Calculated properties

Formula  Space group  Theory  Unit cell volume [Å³]  Number of formula units Z
Ag$_2$TeS$_3$  Cc, monoclinic  r2SCAN+rVV10  541.7  4